Calculated properties

At the DFT-PBE level, trigonal Cr₂Mo₄CN in P3̄m1 (remark: doubtful) shows a cell volume of 100.9 Å³ and a number of formula units Z of 1. According to r²SCAN+rVV10, hexagonal Li₃BO₃ in P6₃/m has a cell volume V (Z = 2) of 117.3 Å³. According to DFT-PBE, cubic sodium lithium oxide (Na₅Li₃O₄) in P4̄3m has a volume of the conventional unit cell of 149.6 Å³ and a number of formula units Z of 1. At the r²SCAN+rVV10 level, tetragonal silver magnesium aluminum telluride (AgMg₂AlTe₄) in I4̄2m shows a volume of the unit cell of 509.0 Å³, a number of atoms in the cell of 16 and a volume per atom of 31.81 Å³. According to DFT-PBE, Ti4Fe3Rh in Im-3m has a unit-cell volume of 215.8 Å³ and a number of formula units Z of 2. At the DFT-PBEsol level, In3N2Sb in Imm2 shows a cell volume of 240.4 Å³ and a number of formula units Z of 2. According to DFT (r2SCAN), tetragonal manganese nickel germanide (MnNi₅Ge) in P4/mmm has a cell volume V of 84.07 Å³ and a number of atoms in the cell of 7. At the DFT-PBEsol level, Mg2Au2Ag3 in C2/m shows a volume of the conventional unit cell (Z = 2) of 237.6 Å³.